Simulation summary

r2SCAN+rVV10 predicts that SrGaSbSe4 (space group Ama2) has a total magnetic moment of 0.00 μB per formula unit.

r²SCAN gives HfZr3N3 (space group Pm-3m) (remark: the magnetic order is undecided) a total magnetic moment of 0.79 μB per formula unit.

rev-vdW-DF2 predicts that HfSiTe (space group P4/nmm) has a total magnetic moment of 0.00 μB per formula unit.

r²SCAN gives Ta2V3Co (space group R-3m) a total magnetic moment of 1.53 μB per formula unit.

r²SCAN predicts that LaEu3Fe4C4 (space group I4mm) (remark: another spin order may be lower) has a total magnetic moment of 25.82 μB per formula unit.

r²SCAN predicts that SrPt (space group Pm-3m) has a total magnetic moment of 0.00 μB per formula unit.

r2SCAN+rVV10 gives NaYCdF6 (space group P3) a total magnetic moment of 0.00 μB per formula unit.

TPSS predicts that CeSb (space group Fm-3m) (remark: doubtful: the cell isn't fully relaxed; other calculations of this phase find no net moment) has a total magnetic moment of 0.85 μB per formula unit.

rev-vdW-DF2 predicts that LaOBr (space group P4/nmm) has a total magnetic moment of 0.00 μB per formula unit.

rev-vdW-DF2 gives LaFe2SbAs (space group Cmcm) (remark: another spin order may be lower) a total magnetic moment of 3.45 μB per formula unit.

r2SCAN+rVV10 predicts that Rb4VS4 (space group P42/nmc) has a total magnetic moment of 1.00 μB per formula unit.

r²SCAN predicts that FePd3GaAl3 (space group R3m) has a total magnetic moment of 0.00 μB per formula unit.

r2SCAN+U gives NiNb2O6 (space group P42/mnm) a total magnetic moment of 0.00 μB per formula unit.

r2SCAN+U gives TlCr3O8 (space group C2/m) a total magnetic moment of 0.00 μB per formula unit.

r2SCAN+rVV10 predicts that MgSn2P2 (space group R-3m) has a total magnetic moment of 0.00 μB per formula unit.

HSE predicts that ErAlH6 (space group R-3m) (remark: another spin order may be lower) has a total magnetic moment of 3.00 μB per formula unit.

HSE gives TiV2CrN4 (space group Cmmm) (remark: doubtful; another spin order may be lower) a total magnetic moment of 1.64 μB per formula unit.

r2SCAN+rVV10 gives Ta3As2 (space group I4/mmm) a total magnetic moment of 0.00 μB per formula unit.

r2SCAN+D4 predicts that Ta2PtTe7 (space group C2/m) has a total magnetic moment of 0.00 μB per formula unit.

r²SCAN predicts that SrLaAsS (space group F-43m) has a total magnetic moment of 0.00 μB per formula unit.

r2SCAN+rVV10 predicts that anorpiment (As2S3) (space group P-1) has a total magnetic moment of 0.00 μB per formula unit.

r2SCAN+U gives LiCu3HfTiO6 (space group C2) a total magnetic moment of 0.00 μB per formula unit.

r²SCAN predicts that ScCoSn (space group Imm2) has a total magnetic moment of 0.00 μB per formula unit.

r2SCAN+rVV10 predicts that C40 NbSi2 (space group P6222) has a total magnetic moment of 0.00 μB per formula unit.

r²SCAN predicts that Si2(CN2)N2 (space group Aea2) has a total magnetic moment of 0.00 μB per formula unit.

r²SCAN predicts that MoNiSi (space group F-43m) (remark: another spin order may be lower) has a total magnetic moment of 1.91 μB per formula unit.

r2SCAN+rVV10 gives LuSBr (space group Pmmn) a total magnetic moment of 0.00 μB per formula unit.

GGA-PBEsol predicts that Co2NiPt3Cu8 (space group C2) (remark: another spin order may be lower) has a total magnetic moment of 4.18 μB per formula unit.

PBEsol+SOC predicts that CrMnIrSi (space group F-43m) (remark: doubtful) has a total magnetic moment of 1.99 μB per formula unit.

HSE gives Lu2MoO6 (space group C2/c) a total magnetic moment of 0.00 μB per formula unit.

r²SCAN gives Pr2Fe2O3Se2 (space group I4/mmm) (remark: other calculations of this phase find no net moment) a total magnetic moment of 12.00 μB per formula unit.

WC predicts that Mg2Mn3O8 (space group C2/m) (remark: other calculations of this phase find no net moment) has a total magnetic moment of 9.00 μB per formula unit.